DFT results

W$_{5}$Mn (No. 65) / HSE06 / total magnetic moment: 2.35 μB per formula unit
MgCd3S4 (P-43m) / r2SCAN / total magnetic moment: 0.00 μB per formula unit
Sc4NiGe8 (Pmm2) / r2SCAN / total magnetic moment: 0.00 μB per formula unit
RhCo$_{2}$ (No. 164) / PBE / total magnetic moment: 4.13 μB per formula unit
Rb$_{5}$GdCr$_{4}$O$_{16}$ (No. 10) / r2SCAN / total magnetic moment: 7.00 μB per formula unit
Ni$_{3}$Pt$_{8}$Be (No. 164) / r2SCAN / total magnetic moment: 0.00 μB per formula unit
Rb$_{2}$BaO$_{2}$ (No. 14) / r2SCAN / total magnetic moment: 0.00 μB per formula unit
Ni2In-type MnPtGa / PBEsol (remark: in its own antiferromagnetic order) / total magnetic moment: 0.00 μB per formula unit
Na$_{3}$Co$_{4}$Sn$_{13}$ (No. 223) / r2SCAN / total magnetic moment: 0.00 μB per formula unit
BaCa$_{3}$Mn$_{4}$F$_{16}$ (No. 8) / r2SCAN / total magnetic moment: 0.00 μB per formula unit
TmAg2In (Fm-3m) / r2SCAN+SOC (remark: other calculations of this phase find no net moment) / total magnetic moment: 1.49 μB per formula unit
Y$_{3}$IrGe$_{3}$ (No. 12) / r2SCAN / total magnetic moment: 0.00 μB per formula unit
W$_{3}$Ge$_{2}$ (No. 139) / r2SCAN / total magnetic moment: 0.00 μB per formula unit
SrCoGaO$_{6}$ (No. 149) / OFR2 (remark: another spin order may be lower) / total magnetic moment: 4.00 μB per formula unit
V$_{5}$Al (No. 164) / r2SCAN / total magnetic moment: 0.00 μB per formula unit
CsRbFe$_{2}$F$_{8}$ (No. 129) / r2SCAN / total magnetic moment: 0.00 μB per formula unit
BiGeRuO$_{7}$ (No. 1) / r2SCAN+rVV10 / total magnetic moment: 0.00 μB per formula unit
Mg$_{3}$BN$_{3}$ (magnesium boron nitride) (No. 176) / r2SCAN / total magnetic moment: 0.00 μB per formula unit
Bi$_{2}$In$_{4}$O$_{9}$ (No. 55) / r2SCAN / total magnetic moment: 0.00 μB per formula unit
Cu$_{5}$As$_{2}$ (No. 166) / r2SCAN / total magnetic moment: 0.00 μB per formula unit
Zn$_{4}$Be$_{6}$Ge$_{3}$Si$_{7}$N$_{20}$ (No. 4) / HSE06 / total magnetic moment: 0.00 μB per formula unit
Fe$_{2}$RhO$_{3}$(BO$_{3}$) (No. 6) / r2SCAN+U / total magnetic moment: 0.00 μB per formula unit
Ni4Pd13Sn3 (Imma) / r2SCAN (remark: the magnetic order is undecided) / total magnetic moment: 4.57 μB per formula unit
Pd2RuCoGe2 (P-6m2, hexagonal) / PBE / total magnetic moment: 0.33 μB per formula unit